FeIr₄Si₂ (R3̄m)
functional: PBEsol
unit cell volume (hexagonal axes, 21 atoms): 288.9 Å³
volume per atom: 13.76 Å³

TiWN (Cm)
functional: PET-OMAD-S (machine-learned potential)
conventional cell volume (18 atoms): 213.5 Å³

B2 YMg
functional: PBE
unit cell volume (Z = 1): 54.88 Å³

La₆Co₂Ni (P3̄1m)
functional: PBEsol
cell volume V (Z = 1): 262.7 Å³

Ni₂CdB₂ (Cmmm)
functional: r2SCAN
volume of the conventional unit cell (10 atoms): 102.5 Å³

AuInBi (C2/m)
functional: PET-MAD-S 1.6 (machine-learned potential)
volume of the conventional unit cell: 310.9 Å³
number of atoms in the cell: 12
volume per atom: 25.91 Å³

BeBPSO₈ (P2)
functional: r2SCAN
volume of the conventional unit cell (Z = 1): 131.6 Å³
volume per atom: 10.97 Å³

BaAgSeF (P4/nmm)
functional: r2SCAN
cell volume (8 atoms): 179.8 Å³

Ga₂AlAs₃ (P3m1)
functional: PBEsol
unit cell volume (6 atoms): 136.6 Å³

CaSbO2Br (P21/m)
functional: r2SCAN
unit-cell volume: 203.0 Å³
number of atoms in the cell: 10

Co₂Pt (Cmcm)
functional: r2SCAN+rVV10
volume of the conventional unit cell: 147.3 Å³
number of atoms in the cell: 12

TiO2 (Fd-3m)
functional: Buckingham (force field)
volume of the conventional unit cell: 611.9 Å³
number of formula units Z: 8

SrCaPt2Ga2 (P-3m1)
functional: SOGGA
volume of the unit cell: 128.4 Å³
number of formula units Z: 1

KNbOI₄ (C2)
functional: HSE06
unit cell volume (Z = 2): 526.3 Å³

HfPt8 (I4/mmm)
functional: r2SCAN-L
volume of the conventional unit cell: 287.9 Å³
number of atoms in the cell: 18

Zr₂S (Cmcm)
functional: HSE06
unit-cell volume: 241.6 Å³
number of atoms in the cell: 12

pyrite-type PdS₂ (Pa3̄)
functional: PBE
unit cell volume (Z = 4): 211.4 Å³

SnZnO2 (P4mm)
functional: rVV10
cell volume: 69.41 Å³
number of atoms in the cell: 4
volume per atom: 17.35 Å³

ScAl₂N₃ (Pmn2₁)
functional: r2SCAN
conventional cell volume: 132.0 Å³
number of formula units Z: 2
volume per atom: 11.00 Å³

ScRhPtSn (I4̄m2)
functional: PBEsol
unit cell volume: 132.6 Å³
number of atoms in the cell: 8
volume per atom: 16.57 Å³

Nb₂VRh (P4/mmm)
functional: PET-OMAD-S (machine-learned potential)
unit-cell volume: 61.68 Å³
number of atoms in the cell: 4

GaAlN₂ (R3̄m)
functional: LDA
volume of the conventional unit cell (hexagonal axes, 12 atoms): 103.9 Å³

TaP (I4₁md)
functional: WC
volume of the unit cell (Z = 4): 124.4 Å³

C₁₄H₂₀AuF₁₂N₂O₂ (P2/c)
functional: r2SCAN+D4
unit cell volume (Z = 2): 982.7 Å³

CdPb₃S₃Se (R3m)
functional: PET-MAD-S 1.6 (machine-learned potential)
unit cell volume (hexagonal axes, Z = 3): 614.5 Å³

SiPS (Pnna)
functional: HSE06+D3
cell volume V (24 atoms): 477.8 Å³
volume per atom: 19.91 Å³

Ba₂CaAs₂ (Cmc2₁)
functional: PBEsol
volume of the unit cell: 692.8 Å³
number of atoms in the cell: 20
volume per atom: 34.64 Å³

La2RhGa (Amm2)
functional: SevenNet-l3i5 (machine-learned potential)
remark: doubtful: it relaxed to a cell whose proportions differ from the given one's by over 8%
volume of the conventional unit cell (Z = 2): 207.2 Å³

LaCuO3 (Pnma)
functional: r2SCAN+U
conventional cell volume: 255.8 Å³
number of formula units Z: 4
volume per atom: 12.79 Å³

ScAlO3 (R-3)
functional: HSE06
cell volume (hexagonal axes, 30 atoms): 299.7 Å³

TaNbW4 (F-43m)
functional: SevenNet-0 (machine-learned potential)
unit-cell volume: 420.0 Å³
number of atoms in the cell: 24

Zr₆Si₂Al (P6̄2m)
functional: PBEsol
cell volume: 177.3 Å³
number of formula units Z: 1